Formula	Symmetry	Method	Result
wurtzite GaN	P63mc	PBE	cell volume V (Z = 2) 47.16 Å³
Na2LiSb	P63/mmc	PET-OMat-S (machine-learned potential)	cell volume V (8 atoms) 209.6 Å³
tetragonal CsAuC₂	P4/mmm, tetragonal	r2SCAN	cell volume V 118.9 Å³; number of formula units Z 1
hcp Cu	P6₃/mmc, hexagonal	GFN1-xTB (tight binding)	cell volume V (2 atoms) 28.01 Å³
zinc blende AlP	F4̄3m, cubic	LAK	cell volume V (8 atoms) 166.1 Å³
trigonal Cd₂SSe	P3m1, trigonal	SevenNet-l3i5 (machine-learned potential)	cell volume V 224.4 Å³; number of formula units Z 2
CaZnSiTe4	I-4	AM05	cell volume V (Z = 2) 450.3 Å³
L12 TiPd3	Pm-3m	PBEsol	cell volume V (Z = 1) 57.98 Å³; volume per atom 14.49 Å³
tetragonal Ac₂O₂Te	I4/mmm, tetragonal	r2SCAN	cell volume V (10 atoms) 247.4 Å³
trigonal Cd₂SeCl₂	P3m1, trigonal	r2SCAN+D4	cell volume V (Z = 1) 131.4 Å³
AgSbS2	Pnma	rev-vdW-DF2	cell volume V 375.1 Å³; number of formula units Z 4
BiGaO3	R3c	r2SCAN	cell volume V (hexagonal axes, 30 atoms) 364.5 Å³; volume per atom 12.15 Å³
cubic PdS₂	-	PBE	cell volume V 211.9 Å³; number of formula units Z 4
orthorhombic Al₅N₂PAs₂	Imm2, orthorhombic	SevenNet-l3i5 (machine-learned potential)	cell volume V 331.7 Å³; number of formula units Z 2; volume per atom 16.59 Å³
monoclinic SnGeS₄	P2₁, monoclinic	r2SCAN	cell volume V 328.7 Å³; number of formula units Z 2
hexagonal Hf₂PbB	P6₃/mmc, hexagonal	r2SCAN	cell volume V (8 atoms) 153.7 Å³; volume per atom 19.21 Å³
monoclinic KInSTe	Cc, monoclinic	BEEF-vdW	cell volume V 577.2 Å³; number of formula units Z 4
Mg3CdSc6Ag2	I4mm	r2SCAN	cell volume V 522.5 Å³; number of atoms in the cell 24
tetragonal SnSbTe	P4/nmm, tetragonal	r2SCAN	cell volume V (Z = 4) 377.8 Å³; volume per atom 31.48 Å³
tetragonal BaGe₂As₂	P4₂mc, tetragonal	PET-OMAD-S (machine-learned potential)	cell volume V (Z = 4) 524.5 Å³
orthorhombic LiScSiO₄	Pnma, orthorhombic	r2SCAN	cell volume V 298.8 Å³; number of formula units Z 4
monoclinic Y₄SiPTe₂	P2/m, monoclinic	PBEsol	cell volume V (Z = 1) 204.8 Å³
BaAlAu2Ga	I-4m2	AM05	cell volume V (10 atoms) 224.6 Å³; volume per atom 22.46 Å³
orthorhombic Cu₂CoInF₇	Imma, orthorhombic	PBE+U	cell volume V (44 atoms) 606.3 Å³; volume per atom 13.78 Å³